crystal, symmetry, functional, result
S2TaTl, "P-6m2, #187", vdW-DF-cx, unit cell volume 86.28 Å³; number of atoms in the cell 4
Ni3InSn2, R32, DFT (r2SCAN), conventional cell volume (hexagonal axes) 615.1 Å³; number of atoms in the cell 36
AgAl2O3Cl, Cm, SevenNet-0 (machine-learned potential), cell volume V (Z = 2) 211.5 Å³; volume per atom 15.11 Å³
CdMg8O10Zn, "R-3m, #166", SevenNet-l3i5 (machine-learned potential), cell volume (hexagonal axes) 604.4 Å³; number of formula units Z 3
CoTa, "P-6m2, #187", DFT (LDA), cell volume 27.46 Å³; number of formula units Z 1
Fe2Co7Pt, P3m1, EAM (force field), unit-cell volume 115.5 Å³; number of atoms in the cell 10
manganese(IV) oxide, "P4_2nm, #102", PET-OMat-S+D3(BJ) (machine-learned potential), unit cell volume 57.75 Å³; number of formula units Z 2
C11H9ClCuN9, "P2_1/m, #11", r2SCAN+rVV10, unit cell volume 624.3 Å³; number of formula units Z 2; volume per atom 10.07 Å³
EuPaO4, R-3m, DFT (r2SCAN), "unit cell volume (hexagonal axes, Z = 3) 240.3 Å³; volume per atom 13.35 Å³"
SrTl3, "I4/mmm, #139", DFT (r2SCAN), cell volume V (Z = 2) 244.5 Å³
TaNbCu3Ti3, P4mm, PET-OMAD-S (machine-learned potential), cell volume 119.2 Å³; number of formula units Z 1
Al3InP2Sb2, "Pmm2, #25", DFT (PBE), unit cell volume 212.2 Å³; number of formula units Z 1; volume per atom 26.52 Å³
AgBrCl3Na3, "Pm-3m, #221", DFT (PBEsol), unit cell volume (8 atoms) 177.8 Å³; volume per atom 22.23 Å³
B27 titanium monosilicide, -, DFT (PBE), unit cell volume 119.3 Å³; number of formula units Z 4
K3NaAu2P2, P21/m, r2SCAN+rVV10, unit-cell volume 411.4 Å³; number of atoms in the cell 16
BeSe3Zn2, "P3m1, #156", PET-OMat-S (machine-learned potential), cell volume V 129.2 Å³; number of formula units Z 1
L12 FeNi3, "Pm-3m, #221", TPSS, cell volume (Z = 1) 42.96 Å³; volume per atom 10.74 Å³
Co4Ge6Ti, "I-42m, #121", DFT (PBEsol), conventional cell volume (22 atoms) 312.1 Å³; volume per atom 14.19 Å³
CoSiW, "Amm2, #38", DFT (PBE), volume of the unit cell 296.8 Å³; number of atoms in the cell 24
Br12Pb3Rb4Sn, "I4/m, #87", DFT (r2SCAN), cell volume V 1555 Å³; number of formula units Z 2
CuPt5, "P4/mmm, #123", r2SCAN+SOC, unit-cell volume 88.11 Å³; number of atoms in the cell 6
Li2PRbS4, "I-42m, #121", r2SCAN+rVV10, unit cell volume 353.3 Å³; number of formula units Z 2
ilmenite-type NaNbO3, R-3, MACE-MPA-0 (machine-learned potential), "volume of the unit cell (hexagonal axes, Z = 6) 405.7 Å³"
CdHg4SeTe4, "I-4, #82", DFT (r2SCAN), unit-cell volume 685.4 Å³; number of formula units Z 2; volume per atom 34.27 Å³